[r²SCAN] Y2Sc2Rh (C2/c): E_hull = 79 meV per atom, cohesive energy = 4.71 eV atom⁻¹, DOS at the Fermi level = 0.96 per eV per atom, bare linear specific-heat coefficient γ_b = 11.30 mJ/(mol K²), volumetric mass density = 4.80 g/cm3
[r²SCAN] Al4 Au3 Ba1 (P4/mmm, #123): E_hull = 23 meV per atom, cohesive energy = 3.93 eV atom⁻¹, DOS at the Fermi level = 0.39 per eV per atom, bare linear specific-heat coefficient γ_b = 7.44 mJ/(mol K²), volumetric mass density = 8.23 g/cm3, DFT+SOC formation energy = -0.628 eV atom⁻¹
[r²SCAN] Co1 Ir1 Zn1 Zr1 (F-43m, #216): E_hull = 122 meV per atom, cohesive energy = 5.24 eV atom⁻¹, DOS at the Fermi level = 0.35 per eV per atom, bare linear specific-heat coefficient γ_b = 3.28 mJ/(mol K²), volumetric mass density = 11.31 g/cm3, DFT+SOC formation energy = -0.477 eV atom⁻¹
[r²SCAN] Mo2Pd3Pt (Pmm2): E_hull = 3 meV per atom, cohesive energy = 5.04 eV atom⁻¹, DOS at the Fermi level = 0.66 per eV per atom, bare linear specific-heat coefficient γ_b = 9.30 mJ/(mol K²), volumetric mass density = 13.14 g/cm3, DFT+SOC formation energy = -0.165 eV atom⁻¹
[r²SCAN] Sc5RhZn4 (P4/mmm): E_hull = 7 meV per atom, cohesive energy = 3.68 eV atom⁻¹, DOS at the Fermi level = 0.70 per eV per atom, bare linear specific-heat coefficient γ_b = 16.6 mJ/(mol K²), volumetric mass density = 5.41 g/cm3
[r²SCAN] Ge2 Ir1 Sc2 (C2/m, #12): E_hull = 25 meV per atom, cohesive energy = 5.54 eV atom⁻¹, DOS at the Fermi level = 0.41 per eV per atom, bare linear specific-heat coefficient γ_b = 4.80 mJ/(mol K²), volumetric mass density = 7.83 g/cm3, DFT+SOC formation energy = -0.949 eV atom⁻¹
[r²SCAN] Ga1 Ni2 Rh6 (C2/c, #15): E_hull = 79 meV per atom, cohesive energy = 5.08 eV atom⁻¹, DOS at the Fermi level = 1.25 per eV per atom, bare linear specific-heat coefficient γ_b = 26.55 mJ/(mol K²), volumetric mass density = 11.26 g/cm3
[r²SCAN] Al1 Cu4 Zr5 (P4/mmm, #123): E_hull = 63 meV per atom, cohesive energy = 4.95 eV atom⁻¹, DOS at the Fermi level = 0.60 per eV per atom, bare linear specific-heat coefficient γ_b = 14.2 mJ/(mol K²), volumetric mass density = 6.91 g/cm3
[r²SCAN] Y3In4Ge (I4/mcm): E_hull = 42 meV per atom, cohesive energy = 3.88 eV atom⁻¹, DOS at the Fermi level = 0.47 per eV per atom, bare linear specific-heat coefficient γ_b = 8.80 mJ/(mol K²), volumetric mass density = 6.66 g/cm3
[r²SCAN] RhBi (Pnma): E_hull = 16 meV per atom, cohesive energy = 4.04 eV atom⁻¹, DOS at the Fermi level = 0.45 per eV per atom, bare linear specific-heat coefficient γ_b = 2.14 mJ/(mol K²), volumetric mass density = 12.61 g/cm3, DFT+SOC formation energy = -0.096 eV atom⁻¹ [experiment: RhBi (P63/mmc): density = 12.65 g/cm³ (pycnometric)]
[r²SCAN] NbPdBi (I4/mmm): E_hull = 33 meV per atom, cohesive energy = 4.48 eV atom⁻¹, DOS at the Fermi level = 0.78 per eV per atom, bare linear specific-heat coefficient γ_b = 5.49 mJ/(mol K²), volumetric mass density = 11.11 g/cm3, DFT+SOC formation energy = -0.159 eV atom⁻¹
[r²SCAN] Cu2 Sn3 Sr2 (Cmcm, #63): E_hull = 85 meV per atom, cohesive energy = 3.43 eV atom⁻¹, DOS at the Fermi level = 0.38 per eV per atom, bare linear specific-heat coefficient γ_b = 6.23 mJ/(mol K²), volumetric mass density = 6.16 g/cm3, DFT+SOC formation energy = -0.410 eV atom⁻¹
[r²SCAN] Cu1 Hf4 Ir1 (P4/mmm, #123): E_hull = 58 meV per atom, cohesive energy = 6.50 eV atom⁻¹, DOS at the Fermi level = 0.47 per eV per atom, bare linear specific-heat coefficient γ_b = 6.66 mJ/(mol K²), volumetric mass density = 14.34 g/cm3, DFT+SOC formation energy = -0.427 eV atom⁻¹
[r²SCAN] Ba1 Ga8 Pd4 (I4/mmm, #139): E_hull = 126 meV per atom, cohesive energy = 3.64 eV atom⁻¹, DOS at the Fermi level = 0.31 per eV per atom, bare linear specific-heat coefficient γ_b = 9.6 mJ/(mol K²), volumetric mass density = 8.28 g/cm3
[r²SCAN] Au1 In5 La6 (Immm, #71): E_hull = 52 meV per atom, cohesive energy = 3.90 eV atom⁻¹, DOS at the Fermi level = 0.82 per eV per atom, bare linear specific-heat coefficient γ_b = 23.3 mJ/(mol K²), volumetric mass density = 7.30 g/cm3, DFT+SOC formation energy = -0.653 eV atom⁻¹
[r²SCAN] Ti3 W1 (Cmcm, #63): E_hull = 101 meV per atom, cohesive energy = 5.43 eV atom⁻¹, DOS at the Fermi level = 1.41 per eV per atom, bare linear specific-heat coefficient γ_b = 13.24 mJ/(mol K²), volumetric mass density = 8.22 g/cm3, DFT+SOC formation energy = 0.082 eV atom⁻¹